Simulation summary

tetragonal Mn2Ag3Ni3 (P-4m2, #115) by PBE => unit cell volume (Z = 1) 113.7 Å³, volume per atom 14.21 Å³
double perovskite Ba2NiMoO6 by PBE+U => unit cell volume (Z = 4) 538.0 Å³
Ac2NiReO6 (R-3) by r2SCAN+U+rVV10 => unit cell volume (hexagonal axes) 387.9 Å³, number of atoms in the cell 30
tetragonal FrLiZnPo2 (I-4m2, #119) by PET-MAD-S 1.6 (machine-learned potential) => unit cell volume 347.9 Å³, number of atoms in the cell 10, volume per atom 34.79 Å³
Li2Si (R-3m) by PBE => unit cell volume (hexagonal axes) 300.2 Å³, number of formula units Z 6
CuGa4MnSe8 (R3m) by PBEsol => unit cell volume (hexagonal axes, 42 atoms) 880.4 Å³
ScIn2Ga2N5 (Cm) by LDA => unit cell volume 265.2 Å³, number of formula units Z 2
LiVF6 (P-31c) by r2SCAN+U+rVV10 => unit cell volume (16 atoms) 197.0 Å³